[r²SCAN] Sm3DyO6 [R-3]: nearest neighbours (Dy–O) = 2.24 Å, nearest neighbours (Sm–O) = 2.28 Å
[HSE06] La2ZrO5 [Pnma]: magnetic moment = 0.0 μB/atom
[r²SCAN] Pd5Ag2Au5 [C2/m]: colour CIELAB (L*) = 80, colour CIELAB (a*) = 1, colour CIELAB (b*) = 5, colour CIELAB (C*) = 5
[r²SCAN] KAgZrF6 [P312]: computed band gap = 3.9 eV
[rVV10] CTe2 [Pnma]: volume = 33 Å³/atom
[HSE06] FeP4O11 [P21/c]: sizes of the largest moments within atomic spheres (Fe) = 3.50 μB
[r²SCAN] LaMg14Al [Amm2]: unscreened plasma energy of free electrons = 4.13 eV, least unscreened plasma energy over polarisations = 3.11 eV, lowest plasmon = 11.14 eV, plasmonic quality −ε1/ε2 at 633 nm = 1.5, sunlight absorbed by an opaque piece = 18 %, daylight through a 10 nm film = 21 %
[r²SCAN] TmAu4 [I4/m]: states at the Fermi level = 0.28 per eV per atom